Calculated properties

Cr<sub>4</sub>MnCdS<sub>8</sub> in F-43m by r2SCAN shifted to the HSE06 gap → direct absorption at 589 nm 0.38 per μm, efficiency of an ideal solar cell 0.5 μm thick by direct absorption 14.9 %
Au<sub>3</sub>Ag<sub>13</sub> in Amm2 by r²SCAN → mean Bader charge (Ag) 0.07 e, mean Bader charge (Au) -0.32 e
Bi<sub>2</sub>La<sub>4</sub>AsSe in P2/m by r2SCAN+rVV10 → mean Bader charge (La) 1.58 e, mean Bader charge (Bi) -1.56 e, mean Bader charge (As) -1.77 e, mean Bader charge (Se) -1.44 e
FeKGe<sub>2</sub>O<sub>6</sub> in C2/c by r2SCAN+U → distance to the next valence band of its spin 0.00 eV
Zr4ZnSb in P4/mcc, (101) surface, 8.6 Å film by SG4 (remark: doubtful: it includes the strain energy of another functional's geometry) → surface energy 1.67 J/m²
low quartz (SiO<sub>2</sub>), Mg-for-Si substitution neighboring a Mg-for-Si substitution by HSE06 (remark: Mg_Si–Mg_Si can rearrange into a lower defect; shallow levels aren't counted) → highest stable charge 0 e
Cr<sub>2</sub>Ca<sub>2</sub>O<sub>5</sub> in Ima2 by r2SCAN+U → elastic constant (C11) 259 GPa, elastic constant (C12) 105 GPa, elastic constant (C13) 80.1 GPa, elastic constant (C22) 237 GPa, elastic constant (C23) 91.7 GPa, elastic constant (C33) 215 GPa
Fe<sub>3</sub>ScSi<sub>2</sub> in P6/mmm by r²SCAN → unscreened plasma energy of free electrons 1.64 eV, least unscreened plasma energy over polarisations 1.47 eV, lowest plasmon 18.65 eV, plasmonic quality −ε1/ε2 at 633 nm 0.21, sunlight absorbed by an opaque piece 42 %, daylight through a 10 nm film 25 %
Cs3Li2ScBr8 in P-3m1 by r2SCAN+rVV10 shifted to the HSE06 gap → refractive index at long wavelengths 1.74, electronic permittivity 3.02, refractive index at 589 nm 1.78, birefringence at long wavelengths 0.017, birefringence at 589 nm 0.018, Abbe number 26
C<sub>22</sub>H<sub>24</sub>Er<sub>2</sub>O<sub>16</sub> in P-1 by r2SCAN+rVV10 → bulk modulus 34 GPa
Li4MnBr6F in F-43m by r2SCAN+U+rVV10 → formation energy -1.61 eV per atom
RuLiF<sub>6</sub> in R-3, calculated at 300 K by r²SCAN → lattice thermal conductivity (a) 1.7 W/(m K), lattice thermal conductivity (b) 1.7 W/(m K), lattice thermal conductivity (c) 1.9 W/(m K)